Calculated properties

r²SCAN run on hexagonal SrNi2In9 (P6/mmm) finished: mean Sr Bader volume = 24.1 Å^3, mean Ni Bader volume = 15.5 Å^3, mean In Bader volume = 25.4 Å^3
r2SCAN+rVV10 with HSE06 band edges run on gamma-indium monoselenide (R3m), indium vacancy defect (Vac_{In}), site 3a at 0 0 0, in the growth that favours it most (remark: further charges may be stable) finished: charge-state 0 formation energy (E_F at the VB maximum) = 2.21 eV, charge-state -1 formation energy (E_F at the VB maximum) = 2.25 eV, charge-state -2 formation energy (E_F at the VB maximum) = 3.81 eV, charge-state -3 formation energy (E_F at the VB maximum) = 5.16 eV
PET-OMat-S (machine-learned potential) run on tetragonal TiNb2Ge2 (P4/mbm) (remark: without LO-TO splitting) finished: highest Γ-point phonon frequency = 309 cm⁻¹
r²SCAN run on monoclinic HfMn2Pd8 (C2/m) finished: largest spin magnetic moment in an atom-centered sphere = 4.15 Bohr magnetons
r2SCAN with HSE06 band edges run on tetragonal indium sulfide (In2S3) (I4_1/amd), phosphorus substituting for sulfur (P_{S}), site 16h at 0 0.02 0.41, in the growth that favours it most finished: charge-state +1 formation energy (E_F at the VB maximum) = 1.21 eV, charge-state 0 formation energy (E_F at the VB maximum) = 1.57 eV, charge-state -1 formation energy (E_F at the VB maximum) = 2.21 eV
r2SCAN+rVV10 run on tetragonal Cs2TcBrCl5 (I4mm) finished: E_hull = 2 meV/atom, E_coh per atom = 3.53 eV per atom, density = 3.83 g/cm^3
r2SCAN+rVV10 run on orthorhombic HfTi2O (Cmmm), (021) surface plane finished: E_vac − E_F = 3.88 eV
r2SCAN with HSE06 band edges run on TiFe on Si(001) (remark: this method failed its lab check) finished: n-type SBH = 0.43 eV, p-type SBH = 0.69 eV